Calculated properties

formula; symmetry; theory; result
tetragonal intermetallic Sr2NiZn4Ga3; P-4m2, no. 115; DFT-r2SCAN; "C_abs/V of a small sphere in water (400–700 nm) 20 μm²/μm³; C_abs/V of a small sphere in water (700–1350 nm) 5.2 μm²/μm³"
tetragonal Rb2TeCl4; P4/mmm, no. 123; DFT-HSE06; calculated energy gap 2.3 eV